First-principles data

r2SCAN+D3(BJ)-ATM gives a neutral La vacancy in LaAs$_5$ in P2$_1$/m (arsenic-rich, 36 atoms/cell) a defect formation energy of 1.6 eV. r²SCAN predicts that a neutral Na vacancy in Na$_3$Ba$_3$PBi$_2$ in P31m (27-atom cell, chemical potentials of the pure elements) has a defect formation energy of 1.4 eV.